{"compound": "a-Nd0.9Al0.1O1.5/GaN heterojunction", "method": "r2SCAN with hybrid band edges", "remark": "a learned potential made the glass; this method failed a lab check: barrier for electrons; 4f levels left out", "electron barrier [eV]": 1.849}
{"compound": "Cu(111) (Fm-3m) deposited on AgGaS2(110) (I-42d), fit 4", "method": "r2SCAN+rVV10 with HSE06 band edges", "remark": "this method failed a lab check: a barrier's change between two metals on one substrate", "electron barrier [eV]": 0.654, "hole barrier [eV]": 1.62}
{"compound": "V2AlC(10-10) (P63/mmc) deposited on SrS(100) (Fm-3m)", "method": "r2SCAN+rVV10 with HSE06 band edges", "remark": "this method failed a lab check: a barrier's change between two metals on one substrate", "electron barrier [eV]": 0.64, "hole barrier [eV]": 2.77}
{"compound": "VPt3 on CdTe(110)", "method": "r2SCAN with HSE06 band edges", "remark": "this method failed its lab check", "electron barrier [eV]": 0.11, "hole barrier [eV]": 1.13}
{"compound": "I41/amd Sn(101) on P-3m1 La2O3(01-11), fit 2", "method": "r2SCAN+rVV10 with HSE06 band edges", "remark": "this method failed a lab check: a barrier's change between two metals on one substrate", "electron barrier [eV]": 1.80, "hole barrier [eV]": 3.47}
{"compound": "La(111)/SrHfO3(001) stack", "method": "r2SCAN+rVV10 with HSE06 band edges", "electron barrier [eV]": 0.991}
{"compound": "Im-3m Fe(110) on Fm-3m MgS(100), fit 2", "method": "r2SCAN+rVV10 with HSE06 band edges", "remark": "this method failed a lab check: a barrier's change between two metals on one substrate", "electron barrier [eV]": 0.775, "hole barrier [eV]": 3.06}
{"compound": "Fe3O4(100) (Fd-3m) deposited on NaYS2(10-14) (R-3m)", "method": "r2SCAN+rVV10 with HSE06 band edges", "remark": "this method failed a lab check: a barrier's change between two metals on one substrate", "electron barrier [eV]": 1.11, "hole barrier [eV]": 2.07}
{"compound": "Pt6Si5(001) (P21/m) deposited on LaVO4(010) (P21/c)", "method": "r2SCAN+rVV10 with HSE06 band edges", "remark": "this method failed a lab check: a barrier's change between two metals on one substrate", "electron barrier [eV]": 0.60, "hole barrier [eV]": 4.52}
{"compound": "HfIr3(100) (Pm-3m) deposited on LaN(100) (Fm-3m)", "method": "r2SCAN+rVV10 with HSE06 band edges", "remark": "this method failed a lab check: a barrier's change between two metals on one substrate", "electron barrier [eV]": -0.499, "hole barrier [eV]": 1.14}
{"compound": "interface between RhIn and ZnO(000-1)", "method": "r2SCAN with HSE06 band edges", "remark": "this method failed its lab check", "electron barrier [eV]": 0.58, "hole barrier [eV]": 1.92}
{"compound": "Pm-3m SmRh(110) on P63mc GaN(10-10)", "method": "r2SCAN+rVV10 with HSE06 band edges", "remark": "this method failed a lab check: a barrier's change between two metals on one substrate; 4f levels left out", "electron barrier [eV]": 1.10, "hole barrier [eV]": 2.10}